DFT results

According to hybrid DFT (HSE06), Fe2Co3Pd4 (C2/m, no. 12) has a net spin moment of 1.54 μB/atom.